With PBEsol, we obtain for SnBiCu6 (space group P-6m2) a ΔEf of 0.09 eV per atom.